Task: estimate the r2SCAN result for Zr2AuIn2 [I4/mmm].
Answer: formation energy -0.33 eV/atom

Q: What does PBEsol give for Cr3CAs [Cmcm]?
A: The formation energy is -0.15 eV/atom.

Q: What does PBEsol give for alpha-AgAlO₂?
A: The formation energy is -2.02 eV/atom.

Task: estimate the r2SCAN result for rhombohedral Lu₂W₃O₁₂ [R3̄c].
Answer: formation energy -2.83 eV/atom

Q: What does r2SCAN+U give for monoclinic RuV₂O₆ [Pc]?
A: The formation energy is -2.06 eV/atom.

Task: estimate the r2SCAN result for tetragonal YGaSiGe [P4/mmm].
Answer: formation energy -0.36 eV/atom

Q: What does r2SCAN give for monoclinic SrHf₈C₂N₈ [P2/c]?
A: The formation energy is -1.73 eV/atom.

Q: What does r2SCAN give for orthorhombic Y₂MgFe₂ [Cmmm]?
A: The formation energy is 0.06 eV/atom.